{"formula": "cubic scandium oxide", "sg": "Ia-3", "case": "zirconium-magnesium pair (Zr_Sc–Mg_Sc)", "xc": "hybrid DFT (HSE06)", "remark": "shallow levels aren't counted", "upper limit of the stable charge-state range [e]": 1, "lowest stable q [e]": -2}
{"formula": "Fr4CrTe4", "sg": "I-42m", "xc": "r2SCAN+rVV10", "electron effective mass in the ab plane [m₀]": 6.1, "electron effective mass me* along the c direction [m₀]": 2.5}
{"formula": "Pd15Sn4Bi", "sg": "P4/mmm", "xc": "DFT (r2SCAN)", "minimum Pd–Sn interatomic distance [angstrom]": 2.80, "shortest Pd–Pd distance [angstrom]": 2.81, "minimum Pd–Bi interatomic distance [angstrom]": 2.84}
{"formula": "Mn4CoIr7", "sg": "C2", "case": "on the lattice of Ru4CoIr7", "xc": "DFT-PBEsol", "remark": "doubtful", "average nearest-neighbour interatomic distance [angstrom]": 2.640, "average nearest-neighbor distance at the 12-coordinate Mn site [angstrom]": 2.672}
{"formula": "HfTa5Nb6", "sg": "Immm", "xc": "DFT (r2SCAN)", "number of electrons in occupied 5d states per Hf atom": 3.0, "normalized first moment of the occupied Hf 5d projected density of states about EF [eV]": -1.62, "number of electrons in occupied 5d states per Ta atom": 4.0, "normalized first moment of the occupied Ta 5d projected density of states about EF [eV]": -1.62, "number of electrons in occupied 4d states per Nb atom": 4.3, "normalized first moment of the occupied Nb 4d projected density of states about EF [eV]": -1.67}
{"formula": "AmCl4", "sg": "P-1", "xc": "r2SCAN+rVV10", "average Bader volume per Am atom [Å3]": 19.4, "average Bader volume per Cl atom [Å3]": 29.5}
{"formula": "CaMo2O4", "sg": "Fd-3m", "xc": "PBEsol+U", "ε(0)": 9.4}
{"formula": "Zn2Hg2SeS3", "sg": "P1", "xc": "hybrid DFT (HSE06)", "average volume per atom [Å3/atom]": 23.5}